Within r²SCAN+rVV10, P63/mcm Ti5Si3(0001) on Pmn21 Ag3PS4(010) is found to have a shortest interatomic distance across the interface of 2.32 Å and an interface dipole potential step ΔV of -1.91 eV.

Valence-band holes in Bi2O2S [I4/mmm] was studied in r²SCAN + SOC (remark: The undoped crystal's own electrons and holes change the coefficient by 10 μV/K or more up to 10¹⁹ per cm³ at 900 K, and the second set's often at heavier doping and lower temperature too. Those values hang on the gap, and on giving electrons and holes the same relaxation time. r2SCAN usually makes a gap too narrow. HSE06 gives these bands a gap of 1.27 eV), where its Seebeck coefficient α for a doping density of 1e+18/cm³ at 600 K equals 839 μV K⁻¹, its Seebeck coefficient α for a doping density of 1e+19/cm³ at 600 K equals 642 μV K⁻¹, its Seebeck coefficient α for a doping density of 1e+20/cm³ at 600 K equals 444 μV K⁻¹ and its Seebeck coefficient α for a doping density of 1e+21/cm³ at 600 K equals 242 μV K⁻¹.

Cr2ScTe4 [C2/m] was studied in HSE, where its calculated single-spin-channel band gap equals 0.90 eV.

Within r²SCAN, GaPd3La2Si4 [P-4m2] is found to have a cell volume per atom of 18.5 Å^3/atom.

In2S3 [R-3c] was studied in r²SCAN + SOC (remark: The undoped crystal's own electrons and holes change the coefficient by 10 μV/K or more up to 10¹⁸ per cm³ at 900 K, and the second set's often at heavier doping and lower temperature too. Those values hang on the gap, and on giving electrons and holes the same relaxation time. r2SCAN usually makes a gap too narrow. HSE06 gives these bands a gap of 1.40 eV), where its S (undoped, 600 K) equals -659 μV K⁻¹ and its S (undoped, 900 K) equals -438 μV K⁻¹.

Within r²SCAN, PdSrO3 [C222_1] is found to have a shortest Pd–O distance of 1.97 Å and a shortest Sr–O distance of 2.40 Å.

The (10-13) surface of LaPt2Al [P63/mmc] was studied in r²SCAN, where its work function equals 3.53 eV.

Within r²SCAN+rVV10, ordered Hg0.2Zn0.8Te [P3m1] is found to have an E_f of -0.43 eV atom⁻¹.